DFT results

Calculations on V4CP2N (P-3m1) with PBEsol yield a lowest optical phonon at the zone centre (negative if imaginary) of 151.7 cm⁻¹, a resistivity from phonons at 300 K (in the basal plane) of 30.42 μΩ cm, a resistivity from phonons at 300 K (along c) of 32.22 μΩ cm, an electron-phonon coupling constant λ of 0.585 and an electrons' mean free path at 300 K of 3.669 nm.

With r2SCAN, we obtain for ordered CuIn0.5Ga0.5Te2 (I-4) a lowest optical phonon at the zone centre (negative if imaginary) of 54.73 cm⁻¹, a mean lattice thermal conductivity at 300 K of 8.176 W/(m K), a lattice thermal conductivity across the c axis at 300 K of 8.209 W/(m K), a lattice thermal conductivity along the c axis at 300 K of 8.111 W/(m K) and a mean lattice thermal conductivity at 300 K with a single isotope of each element of 8.301 W/(m K).

Calculations on In3BP4 (Amm2) with PBEsol yield a lowest optical phonon at the zone centre (negative if imaginary) of 39.22 cm⁻¹.

With PBEsol, we obtain for PdTiGe (P6_3/mmc) a lowest optical phonon at the zone centre (negative if imaginary) of 39.09 cm⁻¹.

With PET-MAD-S 1.6 (machine-learned potential), we obtain for AlMg2Ca3 (P4/mmm) a lowest optical phonon at the zone centre (negative if imaginary) of 99.15 cm⁻¹.

With r2SCAN, we obtain for SnCu2Zr (Fm-3m) a lowest optical phonon at the zone centre (negative if imaginary) of 123.7 cm⁻¹.

Calculations on Cu2SnSTeSe (P21) with PBEsol yield a lowest optical phonon at the zone centre (negative if imaginary) of 37.44 cm⁻¹.

With PBEsol, we obtain for La4CuAl (P4/mmm) a lowest optical phonon at the zone centre (negative if imaginary) of 40.58 cm⁻¹.

With HSE06, we obtain for InCu2Sr2Si (P4mm) a lowest optical phonon at the zone centre (negative if imaginary) of 38.27 cm⁻¹.

With PET-MAD-S 1.6 (machine-learned potential), we obtain for V4GaGeC2 (P-6m2) a lowest optical phonon at the zone centre (negative if imaginary) of 101.6 cm⁻¹.

With PBEsol, we obtain for InIrZrMg (F-43m) (+3% biaxial strain in the (001) plane) a lowest optical phonon at the zone centre (negative if imaginary) of 121.5 cm⁻¹.

Calculations on Al2In5P4As3 (R3m) (+2.4% biaxial strain in the (0001) plane) with PET-OMAD-S+D3(BJ) (machine-learned potential) yield a lowest optical phonon at the zone centre (negative if imaginary) of 28.58 cm⁻¹.

With r2SCAN, we obtain for KAsF4 (C2) (+1.5% biaxial strain in the (001) plane, other dimensions held) a lowest optical phonon at the zone centre (negative if imaginary) of 82.04 cm⁻¹, a mean electronic relative permittivity of 2.104 and a long-wavelength refractive index (mean over directions) of 1.450.

With BEEF-vdW, we obtain for CdSiPBi (I212121) (+2.4% uniaxial strain along [010]) a lowest optical phonon at the zone centre (negative if imaginary) of 24.63 cm⁻¹.

With r2SCAN, we obtain for Cd4MgS4Se (R3m) a lowest optical phonon at the zone centre (negative if imaginary) of 28.08 cm⁻¹, a mean electronic relative permittivity of 5.291 and a long-wavelength refractive index (mean over directions) of 2.300.

Calculations on GeBi2Te4 (R-3m) with GFN1-xTB (tight binding) yield a lowest optical phonon at the zone centre (negative if imaginary) of -149.5 cm⁻¹.

With PET-MAD-S 1.6 (machine-learned potential), we obtain for monoclinic Mo2HfO8 (C2/c) (+2% biaxial strain in the (001) plane) a lowest optical phonon at the zone centre (negative if imaginary) of 63.80 cm⁻¹.

With HSE06, we obtain for BaSe2S (P-42_1m) (-2% uniaxial strain along [100]) a lowest optical phonon at the zone centre (negative if imaginary) of 61.93 cm⁻¹.

Calculations on RbKZn2P2 (P-3m1) with SevenNet-0 (machine-learned potential) yield a lowest optical phonon at the zone centre (negative if imaginary) of 45.74 cm⁻¹.

Calculations on YPdHg (P-62m) with PET-MAD-S 1.6 (machine-learned potential) yield a lowest optical phonon at the zone centre (negative if imaginary) of 59.41 cm⁻¹.

Calculations on Cd2HgS2Te (Imm2) with PET-OMat-S+D3(BJ) (machine-learned potential) yield a lowest optical phonon at the zone centre (negative if imaginary) of 20.69 cm⁻¹.

Calculations on CdCaAsH (P6_3mc) (+1.5% uniaxial strain along [11-20], other dimensions held) with r2SCAN yield a lowest optical phonon at the zone centre (negative if imaginary) of 58.66 cm⁻¹, a mean electronic relative permittivity of 8.192 and a long-wavelength refractive index (mean over directions) of 2.862.

With HSE06, we obtain for full-Heusler Rh2MnSi a lowest optical phonon at the zone centre (negative if imaginary) of 202.8 cm⁻¹.

Calculations on InCuSSe (I2_12_12_1) (-2.25% uniaxial strain along [001]) with LDA yield a lowest optical phonon at the zone centre (negative if imaginary) of 61.71 cm⁻¹.